{"compound": "Eu2O2(SO4)", "space_group": "C2/c", "method": "BLYP", "volume of the unit cell [Å³]": 479.5, "number of formula units Z": 4}
{"compound": "LiBeSbO3", "space_group": "P-1", "method": "r2SCAN meta-GGA", "cell volume [Å³]": 164.0, "number of atoms in the cell": 12}